{"formula": "chalcopyrite zinc tin arsenide", "sg": "#122", "xc": "r2SCAN+rVV10", "total magnetic moment [μB/formula unit]": 0.00}
{"formula": "rutile-type manganese difluoride", "xc": "revPBE", "remark": "in its own antiferromagnetic order", "net magnetic moment [μB/formula unit]": 0.00}